Simulation summary

With mBEEF, we obtain for tetragonal iron iridium silicide (FeIrSi2) (P4/mmm) a unit cell volume (Z = 1) of 46.29 Å³.
With PBEsol, we obtain for tetragonal ordered Na2S0.5Se0.5 (P4/mmm) a unit cell volume of 145.7 Å³ and a number of atoms in the cell of 6.
Calculations on trigonal Cs2TeO3 (P321) with r2SCAN+rVV10 yield a unit cell volume of 307.7 Å³ and a number of formula units Z of 2.
With PBE+D3(BJ), we obtain for H2CdO2 (P-3m1) a unit cell volume (5 atoms) of 50.31 Å³.
Calculations on RbTlPtI6 (F-43m) with PW91 yield a unit cell volume (36 atoms) of 1467 Å³.
With r2SCAN, we obtain for monoclinic ZnPH (Cc) a unit cell volume (Z = 4) of 198.6 Å³ and a volume per atom of 16.55 Å³.
Calculations on orthorhombic iridium indium oxide (IrIn2O6) (Pnnm) with PET-MAD-S 1.6 (machine-learned potential) yield a unit cell volume (18 atoms) of 236.7 Å³ and a volume per atom of 13.15 Å³.
With r2SCAN+rVV10, we obtain for Rb2KBi (P63/mmc) a unit cell volume (Z = 2) of 382.7 Å³.
With r2SCAN, we obtain for cubic Sr2AgBi intermetallic (Fm-3m) a unit cell volume (Z = 4) of 516.7 Å³ and a volume per atom of 32.29 Å³.
Calculations on rock-salt MgS (Fm-3m) with MACE-MPA-0 (machine-learned potential) yield a unit cell volume of 141.8 Å³ and a number of atoms in the cell of 8.
With optB88-vdW, we obtain for orthorhombic thorium silicide (ThSi) (Pnma) a unit cell volume of 196.3 Å³ and a number of atoms in the cell of 8.
With PBE+U, we obtain for triclinic strontium manganese nickel fluoride (Sr2Mn2Ni5F18) (P-1) a unit cell volume of 348.6 Å³, a number of atoms in the cell of 27 and a volume per atom of 12.91 Å³.
With PBEsol, we obtain for tetragonal Nb4Ru5Al intermetallic (P4/mmm) a unit cell volume of 150.2 Å³, a number of formula units Z of 1 and a volume per atom of 15.02 Å³.
With PBEsol, we obtain for tetragonal BaSrTiSnO6 (I-4) a unit cell volume of 258.5 Å³ and a number of formula units Z of 2.
With PET-OMAD-S (machine-learned potential), we obtain for tetragonal lead hafnium oxide (PbHfO3) (I4/m) a unit cell volume of 673.7 Å³ and a number of atoms in the cell of 40.
Calculations on rhombohedral ordered NaCl0.5Br0.5 (R-3m) with LDA yield a unit cell volume (hexagonal axes) of 269.9 Å³ and a number of atoms in the cell of 12.
Calculations on Ir2ZnAl (P4/mmm) with LDA yield a unit cell volume (4 atoms) of 52.16 Å³.
With r2SCAN+rVV10, we obtain for trigonal platinum hafnium sulfide (Pt2HfS6) (P3m1) a unit cell volume (Z = 1) of 182.8 Å³.
With r2SCAN, we obtain for tetragonal BaIr2Sn2 intermetallic (I4/mmm) a unit cell volume (Z = 2) of 240.6 Å³ and a volume per atom of 24.06 Å³.
Calculations on NpWO6 (R-3) with r2SCAN+U yield a unit cell volume (hexagonal axes, 24 atoms) of 346.8 Å³.
With r2SCAN+SOC, we obtain for tetragonal Ta2WTi intermetallic (P4/mmm) a unit cell volume of 68.84 Å³ and a number of atoms in the cell of 4.
Calculations on tetragonal lead tin selenide (PbSn4Se5) (I4/mmm) with PET-MAD-S 1.6 (machine-learned potential) yield a unit cell volume (Z = 2) of 557.3 Å³.
With PET-MAD-S 1.6 (machine-learned potential), we obtain for orthorhombic CSi4 (Imm2) a unit cell volume of 309.3 Å³, a number of formula units Z of 4 and a volume per atom of 15.47 Å³.
Calculations on orthorhombic ordered Sn0.25Si0.25Ge0.5 (Pmm2) with GFN1-xTB (tight binding) yield a unit cell volume of 102.2 Å³ and a number of atoms in the cell of 4.
With PET-MAD-S 1.6 (machine-learned potential), we obtain for trigonal gallium aluminum nitride (Ga2AlN3) (P-3m1) a unit cell volume of 53.85 Å³ and a number of atoms in the cell of 6.
Calculations on tetragonal ordered Zr0.5Ti1.5NbN3 (P4/mmm) with r2SCAN yield a unit cell volume of 125.1 Å³, a number of atoms in the cell of 12 and a volume per atom of 10.42 Å³.
With PBEsol, we obtain for orthorhombic KGaOSe (Pmm2) a unit cell volume (Z = 1) of 88.45 Å³.
Calculations on hexagonal TaCo intermetallic (P-6m2) with PBE yield a unit cell volume (2 atoms) of 29.15 Å³.
With r2SCAN, we obtain for La3Sc2Ga3O12 (Ia-3d) a unit cell volume (160 atoms) of 2128 Å³ and a volume per atom of 13.30 Å³.
With MACE-MPA-0 (machine-learned potential), we obtain for cubic iridium boride (Ir2B) (Fm-3m) a unit cell volume of 149.3 Å³ and a number of atoms in the cell of 12.
With r2SCAN, we obtain for NaCaCdAs (F-43m) a unit cell volume (16 atoms) of 386.4 Å³.
Calculations on cubic magnesium silicide (Mg2Si) (Fm-3m) with r2SCAN yield a unit cell volume (12 atoms) of 253.4 Å³.